{"formula": "Sc₄Pd₂Ag", "sg": "#166", "xc": "r2SCAN", "unscreened plasma energy of free electrons [eV]": 3.50, "least unscreened plasma energy over polarisations [eV]": 3.41, "lowest plasmon [eV]": 11.10, "plasmonic quality −ε1/ε2 at 633 nm": 0.37, "sunlight absorbed by an opaque piece [%]": 43, "daylight through a 10 nm film [%]": 47}
{"formula": "ordered Ba₀.₂₅Sr₀.₇₅Al₂", "sg": "#160", "xc": "r2SCAN", "unscreened plasma energy of free electrons [eV]": 4.80, "least unscreened plasma energy over polarisations [eV]": 4.67, "lowest plasmon [eV]": 12.04, "plasmonic quality −ε1/ε2 at 633 nm": 0.51, "sunlight absorbed by an opaque piece [%]": 35, "daylight through a 10 nm film [%]": 27}
{"formula": "NH₄Te₂·NH₃", "sg": "#1", "xc": "r2SCAN+rVV10", "unscreened plasma energy of free electrons [eV]": 3.12, "least unscreened plasma energy over polarisations [eV]": 0.42, "lowest plasmon [eV]": 9.30, "interband onset [eV]": 1.45, "sunlight absorbed by an opaque piece [%]": 74, "daylight through a 10 nm film [%]": 65}
{"formula": "V₃S₂", "sg": "#139", "xc": "r2SCAN+rVV10", "unscreened plasma energy of free electrons [eV]": 3.28, "least unscreened plasma energy over polarisations [eV]": 1.13, "lowest plasmon [eV]": 22.23, "sunlight absorbed by an opaque piece [%]": 49, "daylight through a 10 nm film [%]": 29, "width of hyperbolic range [eV]": 0.11}
{"formula": "V₂Mo₆Cr", "sg": "#164", "xc": "r2SCAN", "unscreened plasma energy of free electrons [eV]": 6.49, "least unscreened plasma energy over polarisations [eV]": 6.27, "lowest plasmon [eV]": 11.10, "plasmonic quality −ε1/ε2 at 633 nm": 0.02, "sunlight absorbed by an opaque piece [%]": 34, "daylight through a 10 nm film [%]": 14}
{"formula": "CaYAgAl", "sg": "#216", "xc": "r2SCAN", "unscreened plasma energy of free electrons [eV]": 4.52, "lowest plasmon [eV]": 11.63, "plasmonic quality −ε1/ε2 at 633 nm": 0.12, "sunlight absorbed by an opaque piece [%]": 45, "daylight through a 10 nm film [%]": 37, "mean interband ε2 from 800 to 2500 nm": 19}
{"formula": "V₂GeC MAX phase", "xc": "r2SCAN", "unscreened plasma energy of free electrons [eV]": 4.16, "least unscreened plasma energy over polarisations [eV]": 4.06, "plasmonic quality −ε1/ε2 at 633 nm": 0.01, "sunlight absorbed by an opaque piece [%]": 44, "daylight through a 10 nm film [%]": 29, "mean interband ε2 from 800 to 2500 nm": 41}
{"formula": "Co₂NiGe", "sg": "#123", "xc": "r2SCAN", "unscreened plasma energy of free electrons [eV]": 2.77, "least unscreened plasma energy over polarisations [eV]": 2.61, "lowest plasmon [eV]": 18.33, "plasmonic quality −ε1/ε2 at 633 nm": 0.07, "sunlight absorbed by an opaque piece [%]": 39, "daylight through a 10 nm film [%]": 15}
{"formula": "La6As2PSe3", "sg": "C2/m", "xc": "r2SCAN+rVV10", "unscreened plasma energy of free electrons [eV]": 3.85, "least unscreened plasma energy over polarisations [eV]": 3.67, "lowest plasmon [eV]": 1.49, "width of clear window above plasmon [eV]": 0.54, "sunlight absorbed by an opaque piece [%]": 58, "daylight through a 10 nm film [%]": 69}
{"formula": "Mg₃InSn", "sg": "#11", "xc": "r2SCAN", "unscreened plasma energy of free electrons [eV]": 5.93, "least unscreened plasma energy over polarisations [eV]": 4.57, "lowest plasmon [eV]": 11.93, "plasmonic quality −ε1/ε2 at 633 nm": 1.4, "sunlight absorbed by an opaque piece [%]": 18, "daylight through a 10 nm film [%]": 14}
{"formula": "La₂RuAl", "sg": "#185", "xc": "r2SCAN", "unscreened plasma energy of free electrons [eV]": 1.84, "least unscreened plasma energy over polarisations [eV]": 1.74, "lowest plasmon [eV]": 12.80, "sunlight absorbed by an opaque piece [%]": 44, "daylight through a 10 nm film [%]": 20, "width of hyperbolic range [eV]": 0.00}
{"formula": "Ca₄AuGa", "sg": "#15", "xc": "r2SCAN", "unscreened plasma energy of free electrons [eV]": 2.95, "least unscreened plasma energy over polarisations [eV]": 2.31, "lowest plasmon [eV]": 3.99, "width of clear window above plasmon [eV]": 0.00, "plasmonic quality −ε1/ε2 at 633 nm": 1.1, "sunlight absorbed by an opaque piece [%]": 33}
{"formula": "Hf2AlBi3", "sg": "P-4m2", "xc": "r2SCAN", "unscreened plasma energy of free electrons [eV]": 3.77, "least unscreened plasma energy over polarisations [eV]": 2.20, "lowest plasmon [eV]": 16.43, "sunlight absorbed by an opaque piece [%]": 48, "daylight through a 10 nm film [%]": 20, "width of hyperbolic range [eV]": 0.00}
{"formula": "CePtAl", "sg": "#62", "xc": "r2SCAN", "unscreened plasma energy of free electrons [eV]": 2.43, "least unscreened plasma energy over polarisations [eV]": 2.13, "lowest plasmon [eV]": 14.42, "plasmonic quality −ε1/ε2 at 633 nm": 0.09, "sunlight absorbed by an opaque piece [%]": 42, "daylight through a 10 nm film [%]": 27}
{"formula": "Ti₈Ga₂C₃N₃", "sg": "#164", "xc": "r2SCAN", "unscreened plasma energy of free electrons [eV]": 2.32, "least unscreened plasma energy over polarisations [eV]": 1.62, "lowest plasmon [eV]": 13.43, "plasmonic quality −ε1/ε2 at 633 nm": 0.15, "sunlight absorbed by an opaque piece [%]": 44, "daylight through a 10 nm film [%]": 24}
{"formula": "Y₃Ir₂Ga₇", "sg": "#65", "xc": "r2SCAN", "unscreened plasma energy of free electrons [eV]": 4.35, "least unscreened plasma energy over polarisations [eV]": 2.14, "lowest plasmon [eV]": 14.61, "plasmonic quality −ε1/ε2 at 633 nm": 0.21, "sunlight absorbed by an opaque piece [%]": 40, "daylight through a 10 nm film [%]": 25}
{"formula": "Ba₂Pd₂Al", "sg": "#166", "xc": "r2SCAN+rVV10", "unscreened plasma energy of free electrons [eV]": 3.64, "least unscreened plasma energy over polarisations [eV]": 1.86, "lowest plasmon [eV]": 6.79, "plasmonic quality −ε1/ε2 at 633 nm": 0.46, "sunlight absorbed by an opaque piece [%]": 44, "daylight through a 10 nm film [%]": 49}
{"formula": "NiPdSe₄", "sg": "#10", "xc": "r2SCAN+rVV10", "unscreened plasma energy of free electrons [eV]": 4.27, "least unscreened plasma energy over polarisations [eV]": 4.05, "lowest plasmon [eV]": 21.00, "plasmonic quality −ε1/ε2 at 633 nm": 0.28, "sunlight absorbed by an opaque piece [%]": 35, "daylight through a 10 nm film [%]": 19}
{"formula": "HfZrCSb", "sg": "#187", "xc": "r2SCAN", "unscreened plasma energy of free electrons [eV]": 4.81, "least unscreened plasma energy over polarisations [eV]": 3.59, "lowest plasmon [eV]": 18.59, "plasmonic quality −ε1/ε2 at 633 nm": 0.25, "sunlight absorbed by an opaque piece [%]": 43, "daylight through a 10 nm film [%]": 33}
{"formula": "CuAmOSe", "sg": "P4/nmm", "xc": "r2SCAN", "unscreened plasma energy of free electrons [eV]": 0.87, "least unscreened plasma energy over polarisations [eV]": 0.69, "lowest plasmon [eV]": 15.57, "sunlight absorbed by an opaque piece [%]": 76, "daylight through a 10 nm film [%]": 76, "width of hyperbolic range [eV]": 0.00}
{"formula": "ZrPd9Sn2", "sg": "P4/mmm", "xc": "r2SCAN", "unscreened plasma energy of free electrons [eV]": 2.90, "least unscreened plasma energy over polarisations [eV]": 2.66, "sunlight absorbed by an opaque piece [%]": 39, "daylight through a 10 nm film [%]": 13, "width of hyperbolic range [eV]": 0.00, "mean interband ε2 from 800 to 2500 nm": 39}
{"formula": "Ti₃IrSe₆", "sg": "#148", "xc": "r2SCAN", "unscreened plasma energy of free electrons [eV]": 2.42, "least unscreened plasma energy over polarisations [eV]": 2.10, "lowest plasmon [eV]": 20.55, "sunlight absorbed by an opaque piece [%]": 55, "daylight through a 10 nm film [%]": 41, "width of hyperbolic range [eV]": 0.00}
{"formula": "SrCaPt₈B₂", "sg": "#191", "xc": "r2SCAN", "unscreened plasma energy of free electrons [eV]": 4.26, "least unscreened plasma energy over polarisations [eV]": 3.65, "lowest plasmon [eV]": 13.16, "plasmonic quality −ε1/ε2 at 633 nm": 0.16, "sunlight absorbed by an opaque piece [%]": 40, "daylight through a 10 nm film [%]": 26}
{"formula": "V2FePd", "sg": "P4/mmm", "xc": "r2SCAN", "unscreened plasma energy of free electrons [eV]": 4.41, "least unscreened plasma energy over polarisations [eV]": 2.41, "lowest plasmon [eV]": 11.30, "plasmonic quality −ε1/ε2 at 633 nm": 0.17, "sunlight absorbed by an opaque piece [%]": 34, "daylight through a 10 nm film [%]": 14}
{"formula": "Y5Se4S", "sg": "I4/mmm", "xc": "r2SCAN", "unscreened plasma energy of free electrons [eV]": 5.11, "least unscreened plasma energy over polarisations [eV]": 3.39, "lowest plasmon [eV]": 2.79, "width of clear window above plasmon [eV]": 0.00, "plasmonic quality −ε1/ε2 at 633 nm": 1.8, "sunlight absorbed by an opaque piece [%]": 32}
{"formula": "BaPd₂Ga₃", "sg": "#63", "xc": "r2SCAN", "unscreened plasma energy of free electrons [eV]": 3.69, "least unscreened plasma energy over polarisations [eV]": 3.63, "lowest plasmon [eV]": 11.86, "plasmonic quality −ε1/ε2 at 633 nm": 0.15, "sunlight absorbed by an opaque piece [%]": 41, "daylight through a 10 nm film [%]": 27}
{"formula": "Rh₄GeSb₃", "sg": "#6", "xc": "r2SCAN", "unscreened plasma energy of free electrons [eV]": 3.32, "least unscreened plasma energy over polarisations [eV]": 2.74, "lowest plasmon [eV]": 19.42, "sunlight absorbed by an opaque piece [%]": 50, "daylight through a 10 nm film [%]": 22, "width of hyperbolic range [eV]": 0.00}
{"formula": "manganese aluminum germanide", "sg": "#8", "xc": "r2SCAN", "unscreened plasma energy of free electrons [eV]": 3.93, "least unscreened plasma energy over polarisations [eV]": 2.41, "lowest plasmon [eV]": 18.72, "sunlight absorbed by an opaque piece [%]": 42, "daylight through a 10 nm film [%]": 17, "width of hyperbolic range [eV]": 0.20}
{"formula": "Pt₂NiGe", "sg": "#69", "xc": "r2SCAN", "unscreened plasma energy of free electrons [eV]": 1.81, "least unscreened plasma energy over polarisations [eV]": 1.73, "lowest plasmon [eV]": 16.84, "sunlight absorbed by an opaque piece [%]": 40, "daylight through a 10 nm film [%]": 15, "width of hyperbolic range [eV]": 0.00}
{"formula": "Sc₄RhCu₂In", "sg": "#166", "xc": "r2SCAN", "unscreened plasma energy of free electrons [eV]": 4.17, "least unscreened plasma energy over polarisations [eV]": 3.70, "lowest plasmon [eV]": 12.85, "plasmonic quality −ε1/ε2 at 633 nm": 0.02, "sunlight absorbed by an opaque piece [%]": 44, "daylight through a 10 nm film [%]": 38}
{"formula": "La₄PtTe₂S", "sg": "#10", "xc": "r2SCAN+rVV10", "unscreened plasma energy of free electrons [eV]": 2.35, "least unscreened plasma energy over polarisations [eV]": 1.70, "lowest plasmon [eV]": 11.17, "sunlight absorbed by an opaque piece [%]": 62, "daylight through a 10 nm film [%]": 69, "width of hyperbolic range [eV]": 0.00}
{"formula": "ScIr₄Ga₃", "sg": "#123", "xc": "r2SCAN", "unscreened plasma energy of free electrons [eV]": 3.84, "least unscreened plasma energy over polarisations [eV]": 3.47, "lowest plasmon [eV]": 20.12, "sunlight absorbed by an opaque piece [%]": 48, "daylight through a 10 nm film [%]": 26, "width of hyperbolic range [eV]": 0.00}